First-principles data

* NaTaN2 (I-42d, tetragonal): SCAN volume of the unit cell 246.6 Å³, number of atoms in the cell 16
* NaPb2SbS4 (C2, monoclinic): r²SCAN+rVV10 unit cell volume (16 atoms) 395.5 Å³
* anti-Ruddlesden-Popper Ca4P2O: r²SCANh conventional cell volume (14 atoms) 302.1 Å³
* SrCdNi6O8 (Pm-3, cubic): GGA-PBEsol unit cell volume (Z = 1) 162.0 Å³
* Y4MgAgZn2 (R-3m, rhombohedral): r²SCAN volume of the unit cell (hexagonal axes) 576.7 Å³, number of atoms in the cell 24
* InAl3N3As (Cm, monoclinic): MS-PBEl unit cell volume 268.3 Å³, number of atoms in the cell 16, volume per atom 16.77 Å³
* Pt2Al3 (P-3m1, trigonal): r²SCAN unit cell volume (Z = 1) 79.70 Å³, volume per atom 15.94 Å³
* ThNTe2 (Cmcm, orthorhombic): rev-vdW-DF2 volume of the unit cell 418.9 Å³, number of formula units Z 4
* ordered Sn0.5Ge0.5O2 (Cmmm, orthorhombic): HSE cell volume 127.3 Å³, number of atoms in the cell 12
* MgSnO2 (P4mm): MACE-MPA-0+D3(BJ) (machine-learned potential) volume of the conventional unit cell 68.53 Å³, number of atoms in the cell 4
* AuTaO4 (I212121, orthorhombic): r²SCAN unit-cell volume (Z = 4) 319.7 Å³
* ErCoZn (Imma): r²SCAN (remark: doubtful: it relaxed to a cell whose proportions differ from the given one's by over 8%) conventional cell volume 200.4 Å³, number of atoms in the cell 12
* SrAu2AgZn2 (P-3m1, trigonal): r²SCAN+D4 conventional cell volume (6 atoms) 122.4 Å³
* Hg3Bi2I2 (P-1, triclinic): rVV10 (remark: doubtful: it relaxed to a cell whose proportions differ from the given one's by over 8%) unit-cell volume (Z = 1) 275.6 Å³
* BaMgAuGa2 (Imm2): PET-MAD-S 1.6 (machine-learned potential) conventional cell volume 236.4 Å³, number of atoms in the cell 10
* Ba2TiSnO6 (Fm-3m, cubic): GGA-PBEsol unit cell volume (40 atoms) 532.1 Å³
* Pb2BiUO8 (Cmmm): r²SCAN unit-cell volume (Z = 2) 372.2 Å³
* Fe2GaC (P-6m2, hexagonal): PET-OMat-S (machine-learned potential) cell volume V 85.68 Å³, number of atoms in the cell 8
* Mn3ZnBi4 (P63/mmc, hexagonal): r²SCAN+rVV10 volume of the conventional unit cell 374.9 Å³, number of formula units Z 2, volume per atom 23.43 Å³
* In3AlN4 (Pm, monoclinic): GFN1-xTB (tight binding) cell volume 128.4 Å³, number of formula units Z 1
* 4H-Si (P63/mmc): GFN1-xTB (tight binding) volume of the conventional unit cell (8 atoms) 176.0 Å³, volume per atom 22.00 Å³
* NiSi (Pmmn, orthorhombic): PET-OMat-S (machine-learned potential) unit cell volume (Z = 2) 46.26 Å³, volume per atom 11.57 Å³
* Hf2PTe2 (C2/m, monoclinic): HSE06+D3(BJ) volume of the conventional unit cell (10 atoms) 229.5 Å³, volume per atom 22.95 Å³
* Cs4Na4Tl4BiSb3 (R3m, rhombohedral): PET-MAD-S 1.6 (machine-learned potential) volume of the conventional unit cell (hexagonal axes, Z = 3) 1902 Å³
* ordered Hg0.75Zn0.25Se0.5S0.25Te0.25 (Cm, monoclinic): PET-OMAD-S (machine-learned potential) unit-cell volume 440.0 Å³, number of atoms in the cell 16
* alpha-Sn: GGA-PBEsol unit-cell volume 279.3 Å³, number of atoms in the cell 8
* YAl2Si2 (P-3m1): r²SCAN cell volume V 100.1 Å³, number of atoms in the cell 5
* NiPd5Cd2 (I4/mmm, tetragonal): r²SCAN unit cell volume 248.8 Å³, number of atoms in the cell 16, volume per atom 15.55 Å³
* rock-salt AlSb (Fm-3m): PBE+D3(BJ) volume of the conventional unit cell (8 atoms) 183.2 Å³
* AgInSn (I4mm): GGA-PBEsol volume of the conventional unit cell 133.6 Å³, number of formula units Z 2
* Ba4SbTe2F (I4/mmm, tetragonal): HSE cell volume (Z = 2) 651.7 Å³
* CdGaAsO (R3m, rhombohedral): r²SCAN cell volume V (hexagonal axes) 234.1 Å³, number of formula units Z 3